DFT results

DFT-r2SCAN gives Ta2Au (space group Fmmm, no. 69) a bare intraband plasma frequency ħω_p of 5.82 eV, an unscreened plasma energy (minimum over polarisation directions) of 4.62 eV, a position of the lowest plasmon resonance of 16.32 eV, a LSPR quality factor −ε′/ε″ (λ = 633 nm) of 0.09, a percentage of solar radiation absorbed by an opaque slab of 38 % and a visible light transmission (VLT) through a 10 nm film of 21 %.
DFT-r2SCAN predicts that Hf4AlSi4 (space group C2/m, no. 12) has a bare intraband plasma frequency ħω_p of 3.42 eV, an unscreened plasma energy (minimum over polarisation directions) of 3.08 eV, a position of the lowest plasmon resonance of 18.43 eV, a percentage of solar radiation absorbed by an opaque slab of 45 %, a visible light transmission (VLT) through a 10 nm film of 24 % and a bandwidth of hyperbolic dispersion of 0.00 eV.
DFT-r2SCAN predicts that Sc2Ni3P4 (space group P-4m2, no. 115) has a bare intraband plasma frequency ħω_p of 3.53 eV, an unscreened plasma energy (minimum over polarisation directions) of 3.19 eV, a position of the lowest plasmon resonance of 19.88 eV, a percentage of solar radiation absorbed by an opaque slab of 48 %, a visible light transmission (VLT) through a 10 nm film of 27 % and a bandwidth of hyperbolic dispersion of 0.00 eV.
DFT-r2SCAN predicts that Hf2Ni2Ir2ZnAl (space group P-4m2) has a bare intraband plasma frequency ħω_p of 4.92 eV, a position of the lowest plasmon resonance of 16.17 eV, a percentage of solar radiation absorbed by an opaque slab of 45 %, a visible light transmission (VLT) through a 10 nm film of 36 %, a bandwidth of hyperbolic dispersion of 0.00 eV and a mean ε2 over 800–2500 nm (interband only, no Drude term) of 32.
DFT-r2SCAN predicts that YPt7Sb2 (space group I4/mmm, no. 139) has a bare intraband plasma frequency ħω_p of 4.44 eV, a percentage of solar radiation absorbed by an opaque slab of 39 %, a visible light transmission (VLT) through a 10 nm film of 19 %, a bandwidth of hyperbolic dispersion of 0.00 eV and a mean ε2 over 800–2500 nm (interband only, no Drude term) of 43.
DFT-r2SCAN gives PrAgSn (space group P6_3mc, no. 186) a bare intraband plasma frequency ħω_p of 1.58 eV, an unscreened plasma energy (minimum over polarisation directions) of 1.09 eV, a position of the lowest plasmon resonance of 12.39 eV, a percentage of solar radiation absorbed by an opaque slab of 49 %, a visible light transmission (VLT) through a 10 nm film of 23 % and a bandwidth of hyperbolic dispersion of 0.00 eV.
DFT-r2SCAN gives LaPd5Sb2 (space group Immm, no. 71) a bare intraband plasma frequency ħω_p of 3.37 eV, an unscreened plasma energy (minimum over polarisation directions) of 2.94 eV, a position of the lowest plasmon resonance of 12.75 eV, a LSPR quality factor −ε′/ε″ (λ = 633 nm) of 0.21, a percentage of solar radiation absorbed by an opaque slab of 42 % and a visible light transmission (VLT) through a 10 nm film of 35 %.
DFT-r2SCAN predicts that YPt5Si (space group P4/mmm, no. 123) has a bare intraband plasma frequency ħω_p of 4.40 eV, an unscreened plasma energy (minimum over polarisation directions) of 3.41 eV, a percentage of solar radiation absorbed by an opaque slab of 44 %, a visible light transmission (VLT) through a 10 nm film of 15 % and a mean ε2 over 800–2500 nm (interband only, no Drude term) of 18.
DFT-r2SCAN predicts that Hf3IrN (space group Cmcm, no. 63) has a bare intraband plasma frequency ħω_p of 2.98 eV, an unscreened plasma energy (minimum over polarisation directions) of 2.25 eV, a position of the lowest plasmon resonance of 15.46 eV, a percentage of solar radiation absorbed by an opaque slab of 47 %, a visible light transmission (VLT) through a 10 nm film of 27 % and a bandwidth of hyperbolic dispersion of 0.00 eV.
DFT-r2SCAN gives Ca2Ni2In (space group Immm, no. 71) a bare intraband plasma frequency ħω_p of 4.38 eV, an unscreened plasma energy (minimum over polarisation directions) of 3.62 eV, a position of the lowest plasmon resonance of 11.25 eV, a LSPR quality factor −ε′/ε″ (λ = 633 nm) of 0.31, a percentage of solar radiation absorbed by an opaque slab of 39 % and a visible light transmission (VLT) through a 10 nm film of 33 %.
DFT-r2SCAN gives La3NiRh2In2Sn (space group Amm2, no. 38) a bare intraband plasma frequency ħω_p of 2.75 eV, an unscreened plasma energy (minimum over polarisation directions) of 2.27 eV, a position of the lowest plasmon resonance of 12.55 eV, a LSPR quality factor −ε′/ε″ (λ = 633 nm) of 0.02, a percentage of solar radiation absorbed by an opaque slab of 44 % and a visible light transmission (VLT) through a 10 nm film of 23 %.
DFT-r2SCAN predicts that Mg8PtBi2 (space group C2/m) has a bare intraband plasma frequency ħω_p of 3.71 eV, an unscreened plasma energy (minimum over polarisation directions) of 2.73 eV, a position of the lowest plasmon resonance of 12.04 eV, a percentage of solar radiation absorbed by an opaque slab of 41 %, a visible light transmission (VLT) through a 10 nm film of 21 % and a bandwidth of hyperbolic dispersion of 0.00 eV.
DFT-r2SCAN gives Rh5Cu2SiB2 (space group P4/mbm) a bare intraband plasma frequency ħω_p of 4.02 eV, an unscreened plasma energy (minimum over polarisation directions) of 2.71 eV, a position of the lowest plasmon resonance of 21.65 eV, a percentage of solar radiation absorbed by an opaque slab of 42 %, a visible light transmission (VLT) through a 10 nm film of 27 % and a bandwidth of hyperbolic dispersion of 0.00 eV.
DFT-r2SCAN predicts that CrFe3 (space group Pm-3n, no. 223) has a bare intraband plasma frequency ħω_p of 3.54 eV, a position of the lowest plasmon resonance of 11.41 eV, a LSPR quality factor −ε′/ε″ (λ = 633 nm) of 0.09, a percentage of solar radiation absorbed by an opaque slab of 41 %, a visible light transmission (VLT) through a 10 nm film of 15 % and a mean ε2 over 800–2500 nm (interband only, no Drude term) of 31.
DFT-r2SCAN gives Hf2CuSi2 (space group C2/m, no. 12) a bare intraband plasma frequency ħω_p of 3.56 eV, an unscreened plasma energy (minimum over polarisation directions) of 3.22 eV, a position of the lowest plasmon resonance of 18.53 eV, a percentage of solar radiation absorbed by an opaque slab of 48 %, a visible light transmission (VLT) through a 10 nm film of 24 % and a bandwidth of hyperbolic dispersion of 0.00 eV.
DFT-r2SCAN predicts that Ir2Zn3Al8 (space group Cmmm, no. 65) has a bare intraband plasma frequency ħω_p of 5.32 eV, an unscreened plasma energy (minimum over polarisation directions) of 4.59 eV, a position of the lowest plasmon resonance of 16.75 eV, a LSPR quality factor −ε′/ε″ (λ = 633 nm) of 0.04, a percentage of solar radiation absorbed by an opaque slab of 36 % and a visible light transmission (VLT) through a 10 nm film of 28 %.
DFT-r2SCAN predicts that MgPd6Cu5 (space group Cmmm) has a bare intraband plasma frequency ħω_p of 5.43 eV, a LSPR quality factor −ε′/ε″ (λ = 633 nm) of 0.43, a percentage of solar radiation absorbed by an opaque slab of 37 %, a visible light transmission (VLT) through a 10 nm film of 25 %, a bandwidth of hyperbolic dispersion of 0.00 eV and a mean ε2 over 800–2500 nm (interband only, no Drude term) of 24.
DFT-r2SCAN predicts that C15 EuPt2 has a bare intraband plasma frequency ħω_p of 4.17 eV, a position of the lowest plasmon resonance of 12.72 eV, a LSPR quality factor −ε′/ε″ (λ = 633 nm) of 0.16, a percentage of solar radiation absorbed by an opaque slab of 40 %, a visible light transmission (VLT) through a 10 nm film of 20 % and a mean ε2 over 800–2500 nm (interband only, no Drude term) of 34.
DFT-r2SCAN gives MnFe3 (space group Pm-3n, no. 223) a bare intraband plasma frequency ħω_p of 2.91 eV, a position of the lowest plasmon resonance of 11.43 eV, a LSPR quality factor −ε′/ε″ (λ = 633 nm) of 0.22, a percentage of solar radiation absorbed by an opaque slab of 40 %, a visible light transmission (VLT) through a 10 nm film of 20 % and a mean ε2 over 800–2500 nm (interband only, no Drude term) of 40.
r2SCAN+rVV10 gives SnSbSe4 (space group P2/m) a bare intraband plasma frequency ħω_p of 2.58 eV, an unscreened plasma energy (minimum over polarisation directions) of 1.55 eV, a position of the lowest plasmon resonance of 0.82 eV, an interband transition threshold of 0.91 eV, an optical transparency window width ΔE above the plasmon of 0.09 eV and a percentage of solar radiation absorbed by an opaque slab of 67 %.
DFT-r2SCAN predicts that CaAgSi (space group P-6m2, no. 187) has a bare intraband plasma frequency ħω_p of 3.28 eV, an unscreened plasma energy (minimum over polarisation directions) of 0.61 eV, a position of the lowest plasmon resonance of 12.96 eV, a LSPR quality factor −ε′/ε″ (λ = 633 nm) of 0.04 and a percentage of solar radiation absorbed by an opaque slab of 51 %.
DFT-r2SCAN gives HfZr2Ti (space group I-4m2) a bare intraband plasma frequency ħω_p of 4.65 eV, an unscreened plasma energy (minimum over polarisation directions) of 4.56 eV, a position of the lowest plasmon resonance of 8.40 eV, a LSPR quality factor −ε′/ε″ (λ = 633 nm) of 0.26, a percentage of solar radiation absorbed by an opaque slab of 37 % and a visible light transmission (VLT) through a 10 nm film of 25 %.
DFT-r2SCAN predicts that YPt3 (space group P63/mmc) has a bare intraband plasma frequency ħω_p of 4.11 eV, an unscreened plasma energy (minimum over polarisation directions) of 4.00 eV, a position of the lowest plasmon resonance of 12.98 eV, a percentage of solar radiation absorbed by an opaque slab of 43 %, a visible light transmission (VLT) through a 10 nm film of 18 % and a bandwidth of hyperbolic dispersion of 0.00 eV.
DFT-r2SCAN gives ScRhPdBi (space group F-43m) a bare intraband plasma frequency ħω_p of 4.66 eV, a position of the lowest plasmon resonance of 12.92 eV, a percentage of solar radiation absorbed by an opaque slab of 48 %, a visible light transmission (VLT) through a 10 nm film of 29 % and a mean ε2 over 800–2500 nm (interband only, no Drude term) of 17.